r2SCAN gives diffusion of interstitial Be in α-quartz GeO₂ (doubly positive) a migration energy (E_m) parallel to [0 0 1] of 0.49 eV and a 3D migration energy E_m (upper bound) of 1.34 eV.

r2SCAN gives diffusion of interstitial Ni in θ-Al₂O₃ (net charge 0) (remark: this method missed its lab check) an energy barrier to migration along [0 1 0] of 0.44 eV.